Simulation summary

niobium mononitride (NbN) (P-62m), (10-11) face; r²SCAN; γ_surf 2.4 J m⁻²
(P3N5H5Cl4)(P2O2NCl4) (P-1); r²SCAN+rVV10; me* (DOS) 6.3 m0; effective density of states in the conduction band at room temperature 4e+20 cm⁻³; E_CB2 − E_CB1 0.01 eV; density-of-states mass md* for holes 14 m0; effective density of states at the valence band edge at room temperature 1.3e+21 cm⁻³; splitting of the top two valence bands 0.00 eV
KSn2P2 (R-3m); r²SCAN+rVV10; wavelength of the dip in reflectivity 420 nm; reflectivity at the bottom of the spectral dip 34 %
CsCaVO4 (P2_1/m); r²SCAN shifted to the HSE06 gap; absorption threshold for vertical transitions at α = 1 μm⁻¹ 5.76 eV; calculated absorption threshold measured from the band-gap energy 0.11 eV; absorption threshold for vertical transitions at α = 10 μm⁻¹ 5.79 eV; linear absorption coefficient (direct transitions, 589 nm) 0.00 per μm; η_max of an ideal 0.5 μm thick solar cell (direct transitions only) 0.0 %
SrInAsO (P63mc); r²SCAN shifted to the HSE06 gap; static refractive index n(0) 2.61; ε_inf 6.81; real part of the complex refractive index at 589 nm 2.97; long-wavelength birefringence 0.395; Δn(589 nm) 0.693; absorption threshold for vertical transitions at α = 1 μm⁻¹ 1.75 eV
La2TaON3 (Immm); r²SCAN; formation enthalpy -2.0 eV atom⁻¹
Zr3Ni2Si3 (Cmcm); r²SCAN; ρλ product along the least favorable axis 29.2 ×10⁻¹⁶ Ω m²
Sc2Ni2Si3 (Cmcm); r²SCAN; bare conduction-electron plasma energy Ep 2.44 eV; minimum unscreened ħω_p over polarizations 1.94 eV; lowest bulk plasmon energy 17.74 eV; percentage of solar radiation absorbed by an opaque slab 48 %; T_vis of a 10 nm film 23 %; bandwidth of hyperbolic dispersion 0.00 eV
C10H14O2 (P2_1/c); r²SCAN+rVV10; formation enthalpy -0.2 eV atom⁻¹
InSiTe (R-3m); r²SCAN+rVV10; mean phonon frequency ⟨ω⟩ for In atoms 120 1/cm; mean phonon frequency ⟨ω⟩ for Si atoms 290 1/cm; mean phonon frequency ⟨ω⟩ for Te atoms 107 1/cm
SeBrCl3 (Cc); r²SCAN+rVV10; splitting of the top two valence bands 0.09 eV
EuRuGa (P4/nmm), Ru-99 Moessbauer spectrometry; r²SCAN; δ(Ru) relative to metallic Ru -0.47 mm/s; eQV_zz(Ru) 0.67 mm/s; Vzz at the Ru nucleus 8.68 ×10²¹ V/m²; EFG asymmetry (Ru) 0.00